Calculated properties

Formula & Space group & Functional & Result \\
\hline
CdAuSn & P63/mmc & PBEsol & conventional cell volume 128.4 Å³; number of atoms in the cell 6 \\
Li2Sc3Zr5N9 & Pm & r2SCAN & conventional cell volume 430.9 Å³; number of formula units Z 2; volume per atom 11.34 Å³ \\
Cs2RbIrCl6 & Fm-3m & vdW-DF-cx & conventional cell volume (40 atoms) 1204 Å³ \\
orthorhombic RuIrNiCu & Pmm2 & PBE & conventional cell volume (Z = 1) 51.74 Å³ \\
trigonal Ag2TcBr6 & P-31m & r2SCAN & conventional cell volume 240.2 Å³; number of formula units Z 1 \\
L11 PtCu & R-3m & PBEsol & conventional cell volume (hexagonal axes, 6 atoms) 80.43 Å³ \\
orthorhombic K2IrClF5 & Cmcm & r2SCAN & conventional cell volume (Z = 4) 660.6 Å³; volume per atom 18.35 Å³ \\
cubic MgPd2Al & Fm-3m & PBEsol & conventional cell volume 234.7 Å³; number of formula units Z 4 \\